DFT results

Q: What does LDA give for Bi₂GaIn₃Sb₂ (C2) (remark: doubtful: it includes the strain energy of another functional's geometry)?
A: The excess enthalpy over a mechanical mixture of I4̄2d In₂SbBi and I4̄2d Ga₂SbBi is 3.982 meV per atom.